{"compound": "BaAgI3", "space_group": "C2/m", "method": "r2SCAN + SOC", "valence spin splitting [meV]": 0.00, "valence spin splitting coefficient α [eV Å]": 0.00, "conduction spin splitting [meV]": 0.00, "conduction spin splitting coefficient α [eV Å]": 0.00}
{"compound": "Bi2FeO5", "space_group": "P4212", "method": "r2SCAN+U", "density [g/cm³]": 8.82, "energy above competing phases [meV/atom]": 132, "states at Fermi level [per eV per atom]": 0.16}